formula	symmetry	theory	result
lanthanum oxysulfate (La₂O₂(SO₄))	C2/c	DFT-r2SCAN	volume of the unit cell 494.6 Å³; number of atoms in the cell 36; volume per atom 13.74 Å³
Cr₂Ta₂C₃	C2/m	DFT-PBEsol	volume of the unit cell (14 atoms) 149.1 Å³
Mg₄S₃Te	Pm	DFT-r2SCAN	volume of the unit cell 400.8 Å³; number of formula units Z 2
GdFeO3-type barium zirconium sulfide	-	DFT-r2SCAN	volume of the unit cell (20 atoms) 503.2 Å³
potassium metagermanate (K₂GeO₃)	Cmc2₁	DFT-r2SCAN	volume of the unit cell (24 atoms) 433.7 Å³; volume per atom 18.07 Å³
Mg3ZnO4	P-43m	DFT-PBEsol	volume of the unit cell 95.02 Å³; number of formula units Z 1
Al₃Ga₃As₄P₂	Cm	PET-MAD-S 1.6 (machine-learned potential)	volume of the unit cell (24 atoms) 528.0 Å³; volume per atom 22.00 Å³
InBPSb	P222₁	DFT-PBEsol	volume of the unit cell 168.3 Å³; number of formula units Z 2
Li3PSe4	P-43m	DFT-r2SCAN	volume of the unit cell 243.9 Å³; number of formula units Z 1; volume per atom 30.49 Å³
Tl₃OBr	P6₃/mmc	r2SCAN+rVV10	volume of the unit cell (Z = 2) 265.1 Å³; volume per atom 26.51 Å³
CrUO6	C2/c	r2SCAN+U	volume of the unit cell (Z = 4) 562.6 Å³
TiWNi₂Zn₂	P-3m1	HSEsol+SOC	volume of the unit cell 76.07 Å³; number of formula units Z 1; volume per atom 12.68 Å³